{"formula": "LaYPt2", "sg": "Amm2", "xc": "DFT-PBEsol", "volume of the unit cell (Z = 2) [Å³]": 183.2}